Computed values

ScZrGa [I4mm] | r²SCAN | Θ<sub>D</sub> (elastic): 337.6 K
BaSrMgLaTe4 [P2/m] | GGA-PBEsol | Θ<sub>D</sub> (elastic): 201.4 K
AgZnAsSe4 [I-4] | GGA-PBEsol | Θ<sub>D</sub> (elastic): 219.4 K
CaNiOS [Cmc2<sub>1</sub>] | MACE-MPA-0 (machine-learned potential) | Θ<sub>D</sub> (elastic): 410.7 K
Y<sub>2</sub>ZnAl [P4/mmm] | r²SCAN | Θ<sub>D</sub> (elastic): 344.7 K
Ti<sub>4</sub>Ru<sub>3</sub>Cu [Pmmm] | GGA-PBEsol | Θ<sub>D</sub> (elastic): 416.8 K
ordered Ge<sub>1.5</sub>Si<sub>1.5</sub>N<sub>4</sub> [P-6] | r²SCAN | Θ<sub>D</sub> (elastic): 735.2 K
YHfN<sub>2</sub> [R-3m] | GGA-PBEsol | Θ<sub>D</sub> (elastic): 581.4 K
CsCuAs [C2/m] | GGA-PBEsol | Θ<sub>D</sub> (elastic): 161.6 K
Ti<sub>3</sub>Au<sub>2</sub>NiInAl<sub>2</sub> [Amm2] | GGA-PBEsol | Θ<sub>D</sub> (elastic): 330.8 K
ZnHgSeTe [Cm] | r²SCAN | Θ<sub>D</sub> (elastic): 174.8 K
RuCu<sub>5</sub> [Cmmm], pressurized to 5 GPa | r²SCAN | Θ<sub>D</sub> (elastic): 357.2 K
SrMgYWO6 [Cm] | GGA-PBEsol | Θ<sub>D</sub> (elastic): 454.3 K
YInS<sub>2</sub> [R3m] | GGA-PBEsol | Θ<sub>D</sub> (elastic): 254.1 K
PbGeSO<sub>6</sub> [P312] | r²SCAN | Θ<sub>D</sub> (elastic): 465.1 K
AgO3Se [P21/m] | r²SCAN | Θ<sub>D</sub> (elastic): 347.4 K